DFT results

orthorhombic Al2GaHf3NiPt2 [Amm2] by r²SCAN → hafnium 5d occupation number per atom 3.0, barycentre of the filled part of the Hf 5d band referenced to the Fermi energy -3.09 eV, nickel 3d occupation number per atom 8.8, barycentre of the filled part of the Ni 3d band referenced to the Fermi energy -2.54 eV, platinum 5d occupation number per atom 8.8, barycentre of the filled part of the Pt 5d band referenced to the Fermi energy -4.53 eV
tetragonal CoGa2S4 [I-42m] by r²SCAN → cobalt 3d occupation number per atom 7.4, centre of gravity of the occupied Co 3d states with respect to the top of the valence band -2.29 eV, gallium 4s occupation number per atom 1.0, centre of gravity of the occupied Ga 4s states with respect to the top of the valence band -7.84 eV, gallium 4p occupation number per atom 1.7, sulfur 3p occupation number per atom 4.7
trigonal As2Cs3O6Sr [P-3m1] by r²SCAN → oxygen 2p occupation number per atom 5.1, barycentre of the filled part of the O 2p band referenced to the Fermi energy -2.78 eV
cubic Cu4HfNi [F-43m] by r²SCAN → hafnium 5d occupation number per atom 3.3, barycentre of the filled part of the Hf 5d band referenced to the Fermi energy -2.66 eV, nickel 3d occupation number per atom 8.9, barycentre of the filled part of the Ni 3d band referenced to the Fermi energy -1.33 eV, copper 3d occupation number per atom 9.7, barycentre of the filled part of the Cu 3d band referenced to the Fermi energy -3.38 eV
tetragonal CaIrLa2Y [P4/mmm] by r²SCAN → iridium 5d occupation number per atom 8.0, barycentre of the filled part of the Ir 5d band referenced to the Fermi energy -3.23 eV
monoclinic Cs3Se6U2Y [C2/m] by r²SCAN+rVV10 → cesium 5p occupation number per atom 6.0, centre of gravity of the occupied Cs 5p states with respect to the top of the valence band -10.09 eV, yttrium 4d occupation number per atom 1.7, uranium 6d occupation number per atom 2.0, uranium 5f occupation number per atom 3.2, centre of gravity of the occupied U 5f states with respect to the top of the valence band -0.25 eV
rhombohedral C4NTi4W [R-3m] by r²SCAN → nitrogen 2p occupation number per atom 4.2, barycentre of the filled part of the N 2p band referenced to the Fermi energy -5.07 eV
tetragonal Au3La2Sr [P4/mmm] by r²SCAN → lanthanum 5d occupation number per atom 2.3, barycentre of the filled part of the La 5d band referenced to the Fermi energy -2.44 eV, lanthanum 4f occupation number per atom 0.2, barycentre of the filled part of the La 4f band referenced to the Fermi energy -2.27 eV, gold 5d occupation number per atom 9.6, barycentre of the filled part of the Au 5d band referenced to the Fermi energy -4.78 eV
orthorhombic Ag6ScZr [Pmm2] by r²SCAN → scandium 3d occupation number per atom 1.9, barycentre of the filled part of the Sc 3d band referenced to the Fermi energy -2.11 eV, zirconium 4d occupation number per atom 3.2, barycentre of the filled part of the Zr 4d band referenced to the Fermi energy -2.16 eV, silver 4d occupation number per atom 9.8, barycentre of the filled part of the Ag 4d band referenced to the Fermi energy -5.21 eV
tetragonal CaCu2O4 [I41/a] by r²SCAN → copper 3d occupation number per atom 9.0, centre of gravity of the occupied Cu 3d states with respect to the top of the valence band -2.93 eV, oxygen 2p occupation number per atom 5.0, centre of gravity of the occupied O 2p states with respect to the top of the valence band -2.54 eV
monoclinic B2Na2Se7 [C2/c] by r²SCAN → boron 2p occupation number per atom 2.4, selenium 4p occupation number per atom 4.3, centre of gravity of the occupied Se 4p states with respect to the top of the valence band -2.66 eV
triclinic C16H21ClNRu [P-1] by r²SCAN+rVV10 → nitrogen 2p occupation number per atom 3.9, centre of gravity of the occupied N 2p states with respect to the top of the valence band -6.41 eV, hydrogen 1s occupation number per atom 0.6, centre of gravity of the occupied H 1s states with respect to the top of the valence band -6.22 eV, ruthenium 4d occupation number per atom 6.7, centre of gravity of the occupied Ru 4d states with respect to the top of the valence band -2.11 eV
trigonal Bi2PbRb2Sn [P3m1] by r²SCAN+rVV10 → rubidium 4p occupation number per atom 6.0, centre of gravity of the occupied Rb 4p states with respect to the top of the valence band -12.57 eV, lead 6s occupation number per atom 1.8, centre of gravity of the occupied Pb 6s states with respect to the top of the valence band -8.31 eV, lead 6p occupation number per atom 2.5, centre of gravity of the occupied Pb 6p states with respect to the top of the valence band -2.06 eV
orthorhombic AuCuLa2Mg4 [Amm2] by r²SCAN → lanthanum 5d occupation number per atom 2.8, barycentre of the filled part of the La 5d band referenced to the Fermi energy -1.70 eV, lanthanum 4f occupation number per atom 0.2, barycentre of the filled part of the La 4f band referenced to the Fermi energy -1.34 eV, copper 3d occupation number per atom 9.8, barycentre of the filled part of the Cu 3d band referenced to the Fermi energy -3.23 eV
cubic CaF3Rb [Pm-3m] by r²SCAN → rubidium 4p occupation number per atom 6.0, centre of gravity of the occupied Rb 4p states with respect to the top of the valence band -7.09 eV, fluorine 2p occupation number per atom 5.8, centre of gravity of the occupied F 2p states with respect to the top of the valence band -0.68 eV
monoclinic BaBiRh [C2/m] by r²SCAN+rVV10 → barium 5p occupation number per atom 6.0, barycentre of the filled part of the Ba 5p band referenced to the Fermi energy -13.77 eV, rhodium 4d occupation number per atom 8.7, barycentre of the filled part of the Rh 4d band referenced to the Fermi energy -1.99 eV, bismuth 6s occupation number per atom 1.8, barycentre of the filled part of the Bi 6s band referenced to the Fermi energy -10.98 eV